## ordered MgSe0.5S0.5 in R-3m, #166, S vacancy
r2SCAN with HSE06 band edges results
zero-phonon line (ZPL) for hole capture at q = +1: 1.76 eV
Franck–Condon shift for hole capture at charge +1: 0.81 eV
mean energy of the phonons coupled to hole capture by a centre of charge +1: 32 meV
lower bound on the Huang–Rhys factor S for hole capture in charge state +1: 25.1
classical NMP hole-capture barrier (initial charge state +1): 0.28 eV
emission peak energy for radiative hole capture in charge state +1: 0.95 eV

## Al2Ag2Te3S in C2, #5, Sr atom occupying an Ag lattice site
r2SCAN+rVV10 with HSE06 band edges results
zero-phonon line (ZPL) for hole capture at q = -1: 1.75 eV
Franck–Condon shift for hole capture at charge -1: 0.68 eV
mean energy of the phonons coupled to hole capture by a centre of charge -1: 28 meV
classical NMP hole-capture barrier (initial charge state -1): 0.42 eV
emission peak energy for radiative hole capture in charge state -1: 1.07 eV
luminescence band width at 300 K for capture of a hole by the defect with charge -1: 0.46 eV